DFT results

[PBE0] MnI2 (space group P-3m1): unit cell volume (Z = 1) = 114.7 Å³, volume per atom = 38.24 Å³
[r2SCAN meta-GGA] W₂V₂O₁₁ (space group Pbam, orthorhombic): unit cell volume = 435.0 Å³, number of formula units Z = 2
[r2SCAN meta-GGA] Mg₁₇Ba₂ (space group R-3m, rhombohedral): unit cell volume (hexagonal axes) = 1518 Å³, number of formula units Z = 3, volume per atom = 26.64 Å³
[MACE-MPA-0 (machine-learned potential)] ScCsOS (space group Pmm2, orthorhombic): unit cell volume (Z = 1) = 111.4 Å³, volume per atom = 27.86 Å³
[PET-OMat-S (machine-learned potential)] RuAlCo₈Ni₆ (space group I4/mmm, tetragonal): unit cell volume (32 atoms) = 356.5 Å³, volume per atom = 11.14 Å³
[r2SCAN meta-GGA] Pd₃Zr₃Mg₂ (space group P6₃/mcm, hexagonal): unit cell volume = 301.0 Å³, number of formula units Z = 2, volume per atom = 18.81 Å³
[PET-MAD-S 1.6 (machine-learned potential)] Ag₃Pd₅ (space group Cmmm, orthorhombic): unit cell volume (16 atoms) = 252.1 Å³
[DFT-LDA] Zn₃BeSe₄ (space group I-42m, tetragonal): unit cell volume = 322.1 Å³, number of atoms in the cell = 16
[r2SCAN meta-GGA] TcAlB (space group Cmcm): unit cell volume (12 atoms) = 132.7 Å³
[rev-vdW-DF2] Sc₈SeS₅Te₆ (space group Pm, monoclinic): unit cell volume = 487.8 Å³, number of atoms in the cell = 20, volume per atom = 24.39 Å³
[rigid-ion Morse (force field)] SnGeSi₂O₈ (space group Pmmm, orthorhombic): unit cell volume = 113.9 Å³, number of formula units Z = 1, volume per atom = 9.494 Å³
[r2SCAN meta-GGA] Na2Li2SrP2 (space group R-3m): unit cell volume (hexagonal axes, 21 atoms) = 438.0 Å³
[vdW-DF] CsCl-type TlLa: unit cell volume = 67.32 Å³, number of atoms in the cell = 2
[r²SCAN+SOC] Cu₄YSi₂ (space group I4/mmm, tetragonal): unit cell volume = 195.1 Å³, number of atoms in the cell = 14
[AM05] FeV₃ (space group Pm-3n, cubic): unit cell volume (8 atoms) = 96.48 Å³
[MEAM (force field)] Rh (space group R-3m, rhombohedral): unit cell volume (hexagonal axes) = 123.5 Å³, number of atoms in the cell = 9, volume per atom = 13.73 Å³
[HSEsol+SOC] Sr2Ru4Ge2AsP (space group Amm2): unit cell volume = 361.3 Å³, number of formula units Z = 2
[PET-OMat-S (machine-learned potential)] Cs2PbCdCl6 (space group P4/mmm): unit cell volume (Z = 1) = 338.7 Å³
[HSE06 hybrid DFT] TiPt8 (space group I4/mmm): unit cell volume (18 atoms) = 270.0 Å³
[LDA+U] C8H24N6NiO4 (space group P-1): unit cell volume (Z = 1) = 309.1 Å³
[HSE06 hybrid DFT] Ga₃SbN₃As (space group P3m1, trigonal): unit cell volume (8 atoms) = 126.6 Å³, volume per atom = 15.83 Å³
[HSE12s] NbBaS₃ (space group Pm-3m, cubic): unit cell volume = 113.5 Å³, number of formula units Z = 1
[DFT (PBE)] Fe₆TiSi₆ (space group P6/mmm, hexagonal): unit cell volume = 157.8 Å³, number of atoms in the cell = 13
[HISS+SOC] Nb8Ni3Au (space group C2/m): unit cell volume (Z = 2) = 377.4 Å³